{"formula": "EuCo2As2", "sg": "No. 139", "xc": "MACE-MPA-0 (machine-learned potential)", "remark": "doubtful: it relaxed to a cell whose proportions differ from the given one's by over 8%", "cell volume V (Z = 2) [Å³]": 177.0}